Computed values

r2SCAN predicts that Mo2Ni3Pt4 in No. 12 has a single-crystal elastic constant C46 of 16.3 GPa.